First-principles data

rubidium barium tin iodide Rb2BaSnI6 in R3
functional: r2SCAN+SOC
cell volume (hexagonal axes, 30 atoms): 1541 Å³

IrBO3 in R-3c
functional: DFT-LDA
cell volume (hexagonal axes): 265.7 Å³
number of formula units Z: 6

zinc titanium oxide Zn4TiO5 in Pm
functional: r2SCAN+U
cell volume: 950.4 Å³
number of atoms in the cell: 80
volume per atom: 11.88 Å³

potassium vanadium oxide K4V2O7 in C2/m
functional: DFT (r2SCAN)
cell volume: 451.4 Å³
number of atoms in the cell: 26
volume per atom: 17.36 Å³

Co8CuIrAl10 intermetallic in P2/m
functional: DFT (r2SCAN)
cell volume (20 atoms): 233.1 Å³

lithium mercury aluminum chloride LiHgAlCl4 in I-4
functional: HSEsol
cell volume (14 atoms): 457.9 Å³

ZnMgTeSe in R3m
functional: hybrid DFT (HSE06)
cell volume (hexagonal axes): 1000 Å³
number of formula units Z: 9

Hf6N5 in C2/m
functional: r2SCAN+rVV10
cell volume: 275.4 Å³
number of formula units Z: 2

yttrium tin germanide Y5Sn2Ge2 in Cmce
functional: DFT (r2SCAN)
cell volume: 959.4 Å³
number of atoms in the cell: 36

Ti2RuPd intermetallic in P4/mmm
functional: DFT (r2SCAN)
cell volume: 60.04 Å³
number of formula units Z: 1
volume per atom: 15.01 Å³

TiFeBiPbO6 in Imm2
functional: DFT (PBEsol)
cell volume (Z = 2): 262.9 Å³

Bi2GeTe4 in R-3m
functional: HSE06+D3
cell volume (hexagonal axes, Z = 3): 638.0 Å³

LiMgPtAs in F-43m
functional: DFT (r2SCAN)
cell volume: 244.1 Å³
number of atoms in the cell: 16

wurtzite GeC in P6_3mc
functional: DFT (r2SCAN)
cell volume (Z = 2): 47.71 Å³
volume per atom: 11.93 Å³

Ca2Cu7Ga intermetallic in P-4m2
functional: DFT (r2SCAN)
cell volume: 163.8 Å³
number of formula units Z: 1

hafnium zirconium tantalum nitride HfZrTa2N2 in Imma
functional: PET-OMat-S (machine-learned potential)
cell volume (24 atoms): 345.1 Å³